rhombohedral Y5N (R-3m), -2.25% strain applied along the [1-100] axis | r²SCAN+SOC | D(E) averaged from about 0.2 eV below to about 0.2 eV above E_F 0.998 states/eV per atom
VPSiO (Pmc21) | vdW-DF2 (remark: not the ground state) | D(E) averaged from about 0.2 eV below to about 0.2 eV above E_F 0.708 states/eV per atom | spin polarisation of the electronic states near the Fermi level 19.26 % | maximum local spin moment 0.363 μ_B